Computed values

We ran DFT (r2SCAN) on TbAl in Pbcm (remark: without LO-TO splitting) and found that its highest optical phonon frequency at Γ is 342 cm⁻¹.
When trigonal Cs6Mg5RuBr18 in P-31m is calculated with r2SCAN+rVV10, the ΔE_f is -1.76 eV per atom.
We ran hybrid DFT (HSE06) on rhombohedral LaYN2 in R-3m and found that its volume is 16.4 A^3/atom.
We ran hybrid DFT (HSE06) on rhombohedral Sr3(AsO4)2 in R-3m and found that its calculated band gap is 6.15 eV.
We ran DFT (r2SCAN) on orthorhombic Sc2ZnIn3 in Fmmm and found that its density of states at the Fermi level is 0.46 per eV per atom.
We ran r2SCAN+rVV10 on cubic N2O4 in Im-3 and found that its N-site V_zz is -3.06 ×10²¹ V/m², its EFG asymmetry parameter η at the N site is 0.23, its magnitude of the N quadrupole coupling constant is 1.51 MHz, its highest-frequency N NQR line is 1.22 MHz, its O-site V_zz is -18.3 ×10²¹ V/m² and its EFG asymmetry parameter η at the O site is 0.75.
We ran DFT (r2SCAN) on orthorhombic TiV14W in Cmmm and found that its PDOS(E_F) of titanium 3d orbitals per eV per atom of Ti is 1.00, its PDOS(E_F) of vanadium 3d orbitals per eV per atom of V is 1.25 and its PDOS(E_F) of tungsten 5d orbitals per eV per atom of W is 0.47.
We ran DFT (r2SCAN) on rhombohedral Na2AgBiBr6 in R3 and found that its r²SCAN energy gap without spin-orbit interaction is 2.68 eV.